Computed values

When the (110) surface of WFe4Pt in F-43m (ending in half a plane of Fe over WFe2Pt) is calculated with r2SCAN, the E_vac − EF is 4.2 eV.

When the (111) surface of Pr2NiSn6 in Cmmm (no spin) is calculated with r2SCAN, the E_vac − EF is 3.8 eV.

We ran r2SCAN on a (213̄0)-oriented hexagonal NiZr₅Sb₃ surface in P6₃/mcm, no. 193 (NSP calculation) and found that its E_vac − EF is 4.0 eV.

When the (100) surface of Sc12Ni6Si in Im-3 is calculated with r2SCAN, the E_vac − EF is 3.3 eV.

When the (011) surface of MoMn2B4 in Immm (ending in half a plane of Mo over Mn) is calculated with r2SCAN, the E_vac − EF is 4.1 eV.

We ran r2SCAN on a (001)-oriented orthorhombic CoHfP surface in Pnma, no. 62 (Co termination above P) and found that its E_vac − EF is 4.1 eV.

When a (011̄2)-oriented rhombohedral Ir₃NiY₂ surface in R3̄m, no. 166 (NSP calculation) is calculated with r2SCAN, the E_vac − EF is 3.7 eV.

When a (001)-oriented orthorhombic GaAg₆Au₅ surface in Immm, no. 71 (film thickness 11.9 Å) is calculated with HISS, the E_vac − EF is 4.6 eV.